Simulation summary

According to DFT (r2SCAN), Ba4CaH10 (R-3m) has a field gradient Vzz (Ca) of -1.95 ×10²¹ V/m², a field gradient's asymmetry (Ca) of 0.00, a quadrupole coupling size (Ca) of 1.92 MHz and a highest NQR line (Ca) of 0.412 MHz. According to DFT (r2SCAN), the CaHf2Rh3(101) surface (P4/mmm) (top layer half a plane of CaRh, then Rh) has an outer atoms move out from slab middle (Ca) of -0.07 Å and an outer atoms move out from slab middle (Rh) of -0.39 Å. According to HSE06 + spin-orbit coupling, p-type transport in anorthite (CaAl2Si2O8) (P-1) (remark: The holes are so heavy that they may hop rather than move in bands, which the calculation assumes) has a highest power factor over relaxation time (600 K) of 6.2 ×10¹⁰ W/(m K² s) and a highest power factor over relaxation time (900 K) of 6.3 ×10¹⁰ W/(m K² s). At the DFT (r2SCAN) level, Hf4C3N (Pm-3m) shows a bulk modulus of 257 GPa. At the hybrid DFT (HSE06) level, Ba5Ge2Br2 (Cmce) shows a calculated band gap of 0.5 eV. At the r²SCAN+rVV10 level, HgMn3Se3Te (P3m1) (remark: not the ground state) shows a volume of 28 Å³/atom. According to DFT (r2SCAN), C18H26Cl2N2 (P-1) has a r2SCAN gap without the coupling of 2.50 eV. At the DFT (r2SCAN) level, NaLi6La4V8O24 (Pmm2) shows a calculated band gap of 0.0 eV.